Computed values

Task: estimate the rSCAN result for tetragonal LiAuMn (space group I4mm) (remark: another spin order may be lower).
Answer: magnetic moment per formula unit 4.13 μB

Q: What does r2SCAN meta-GGA give for Ag2GaAlO4 (space group C2/c)?
A: The total magnetic moment per formula unit is 0.00 μB.

Task: estimate the GGA-PBEsol result for rhombohedral GdCsSe2 (space group R-3m) (remark: other calculations of this phase find no net moment).
Answer: magnetic moment per formula unit 7.0 μB

Q: What does r²SCAN+U+rVV10 give for monoclinic MnHg2F6 (space group P2/c)?
A: The net moment per formula unit is 0.00 μB.

Q: What does r2SCAN meta-GGA give for orthorhombic Cr2Co4O9 (space group Pbcn)?
A: The total magnetic moment is 0.00 μB/formula unit.

Q: What does GGA-PBEsol give for tetragonal Ni2MnSb (space group P42/mmc) (remark: not the ground state)?
A: The net magnetic moment is 4.2 μB per formula unit.

Task: estimate the DFT-LDA result for trigonal Fe2S3 (space group P-31c).
Answer: net moment 0.00 μB per formula unit

Q: What does r2SCAN meta-GGA give for triclinic La2TeO6 (space group P1)?
A: The magnetic moment is 0.00 μB/formula unit.

Q: What does r2SCAN meta-GGA give for rhombohedral Nb3C2S2 (space group R-3m)?
A: The total spin moment is 0.00 μB/formula unit.

Q: What does r²SCAN+U give for monoclinic V3InO8 (space group C2/c)?
A: The magnetic moment is 2.00 μB/formula unit.

Q: What does GGA-PBE give for cubic Na3SbS4?
A: The total spin moment is 0.00 μB/formula unit.

Q: What does HSEsol give for cubic RuScBa2O6 (space group Fm-3m) (remark: not the ground state)?
A: The net moment is 3.0 μB/formula unit.

Task: estimate the GGA-PBEsol result for tetragonal Ag2OsSc2 (space group I4/mmm).
Answer: net moment 0.00 μB/formula unit

Q: What does r²SCAN+U give for rhombohedral FeInB2O6 (space group R-3)?
A: The total magnetic moment is 0.00 μB per formula unit.

Q: What does PBE+U give for trigonal W2VLiO9 (space group P-3m1)?
A: The total spin moment per formula unit is 0.00 μB.

Q: What does GGA-PBE give for hexagonal TlPtTm (space group P-62m) (remark: 4f moments left out)?
A: The magnetic moment per formula unit is 0.00 μB.

Task: estimate the r2SCAN meta-GGA result for monoclinic Ta7Ni3O20 (space group C2/m) (remark: the magnetic order is undecided).
Answer: magnetic moment 0.00 μB/formula unit

Task: estimate the r2SCAN meta-GGA result for tetragonal Zn2MgP2 (space group P42/nmc).
Answer: net magnetic moment 0.00 μB/formula unit

Task: estimate the r²SCAN+rVV10 result for monoclinic RhY3Te4 (space group Cc).
Answer: total magnetic moment 0.00 μB/formula unit

Task: estimate the r²SCAN+U result for monoclinic UNaICl4 (space group C2/m).
Answer: net moment 2.00 μB per formula unit

Q: What does PBE+U give for cubic ErCu2Y (space group Fm-3m) (remark: another spin order may be lower)?
A: The total spin moment is 3.02 μB/formula unit.

Q: What does r²SCAN+rVV10 give for BaSrI3 (space group Cc)?
A: The net moment is 0.00 μB per formula unit.

Q: What does RPBE give for L12 Pd3V (remark: not the ground state)?
A: The net moment is 1.30 μB per formula unit.

Task: estimate the HISS result for monoclinic Mo6FeVB8 (space group Cm) (remark: another spin order may be lower).
Answer: net moment 3.70 μB/formula unit

Task: estimate the r2SCAN meta-GGA result for tetragonal Rh2Ra7O11 (space group I4/mmm) (remark: the magnetic order is undecided).
Answer: magnetic moment per formula unit 0.00 μB

Task: estimate the r2SCAN meta-GGA result for TlNiO2 (space group P63/mmc) (remark: another spin order may be lower).
Answer: total spin moment 1.19 μB per formula unit

Task: estimate the r²SCAN+rVV10 result for KGeCl5 (space group P4/m).
Answer: total magnetic moment 0.00 μB/formula unit

Q: What does HSE06 hybrid DFT give for orthorhombic BiSnMgLi5 (space group Pmm2)?
A: The magnetic moment is 0.00 μB/formula unit.

Task: estimate the revTPSS result for Fe2PdNi (space group P4/mmm).
Answer: magnetic moment 6.59 μB/formula unit

Task: estimate the r2SCAN meta-GGA result for L12 Sn3La (space group Pm-3m).
Answer: magnetic moment 0.00 μB per formula unit

Q: What does HISS give for CoCu5Al4 (space group P3m1) (remark: doubtful: the run may have ended in a false, metastable or unconverged electronic or spin state; another spin order may be lower)?
A: The net magnetic moment per formula unit is 1.89 μB.

Q: What does GGA-PBE give for cubic Mn24TiSc4 (space group I-43m) (remark: another spin order may be lower)?
A: The total magnetic moment is 6.21 μB per formula unit.